Computed values

With mBEEF, we obtain for NbMoAl6 (space group P4/mmm) (-4.5% uniaxial strain along [001], other dimensions held) a density of states N(E) averaged over approximately E_F ± 0.2 eV of 0.445 states/eV per atom, a ΔE vs. the undeformed cell of 28.15 meV per atom and an applied uniaxial stress (σ > 0 for tension) of -13.64 GPa.
Calculations on MgZrRh4Zn2 (space group P4/mmm) with r2SCAN yield a small-sphere absorption in water over the 400–700 nm range of 13 μm²/μm³ and a small-sphere absorption in water over the 700–1350 nm range of 5.9 μm²/μm³.
With PET-OMAD-S (machine-learned potential), we obtain for Si5Ge3Sn2 (space group Cm) a formation energy from the elements of 0.07 eV atom⁻¹.
Calculations on Sr2CuAuSb2 (space group P-6m2) with r²SCAN+rVV10 yield an electric field gradient V_zz at Sr of -0.29 ×10²¹ V/m², a (V_xx − V_yy)/V_zz at the Sr site of 0.00, an unsigned quadrupole coupling constant (QCC) of Sr of 2.11 MHz, a highest nuclear quadrupole resonance frequency of strontium of 0.352 MHz, an electric field gradient V_zz at Cu of 6.88 ×10²¹ V/m² and a (V_xx − V_yy)/V_zz at the Cu site of 0.00.
With r²SCAN+rVV10, we obtain for chalcopyrite ZnGeAs2 (space group I-42d) a density of 5.37 g cm⁻³, an energy relative to the most stable decomposition products of -65 meV per atom and a cohesion energy of 3.18 eV atom⁻¹. In the lab, it shows a density of 5.32 g/cm³ (chalcopyrite).
Calculations on Si0.8Mg0.2O0.919N0.587 glass with r²SCAN with HSE06's shift (remark: a learned potential made the glass) yield a calculated band gap energy by the Tauc method of 5.35 eV and an index of refraction at 633 nm of 1.741.
Calculations on CsTl2AtF2 (space group P21/m) with r²SCAN+rVV10 yield an energy above the ground-state hull of 4 meV per atom, a density of 7.14 g cm⁻³ and a formation energy with SOC of -1.715 eV atom⁻¹.
Calculations on Y6PtAs2Te3 (space group C2/m) with r²SCAN+rVV10 yield a L* value of 59, a CIELAB a* of 0.00, a b* of -9 and a chroma C* of 9.
With HSE06+BSE, we obtain for CaSnCl4 (space group C2/m) (on the lattice of CaSnBr4) an E_b^exc of the direct-exciton ground state of 0.872 eV, an optical gap (lowest bright exciton) of 3.217 eV and an index of refraction at 589 nm (excitons included) of 2.066.
Calculations on LiYSe2 (space group P4/mmm) with PBEsol yield a lowest optical phonon frequency at Γ (imaginary shown as negative) of 61.41 cm^-1.
With rVV10, we obtain for HfZr3Br8 (space group R3m) a volume of 25.3 A^3/atom.
With r2SCAN, we obtain for Zr5Pd9P7(010) surface (space group Amm2) (top layer a half-occupied layer of Zr, then Pd) an electron work function of 3.15 eV.
With r2SCAN, we obtain for Ba6MgIn5 (space group Cmmm) a magnetic moment of 0.00 μB per atom.
With r2SCAN, we obtain for SrLaIr2Ga2 (space group P-3m1) an elastic shear modulus of 14.3 GPa, an E of 40.7 GPa, a Poisson's ratio (μ) of 0.42, a density of 9.03 g cm⁻³, a K of 75.3 GPa and a universal anisotropy index (5G_V/G_R + K_V/K_R − 6) of 4.3.
Calculations on K2VBr4 (space group Cmmm) with r²SCAN+U+rVV10 yield an unsigned quadrupole coupling constant (QCC) of V of 1.44 MHz and a highest nuclear quadrupole resonance frequency of vanadium of 0.299 MHz.
Calculations on chalcopyrite cadmium silicon diarsenide (space group I-42d) with LDA yield a volume of 23.0 A^3/atom.